{"compound": "Bi2ZnO6", "space_group": "P-31m", "method": "r²SCAN+rVV10", "mean atomic volume [Å³/atom]": 12.6}
{"compound": "BeClF", "space_group": "P21/c", "method": "r²SCANh", "net magnetic moment μ [μB per atom]": 0.00}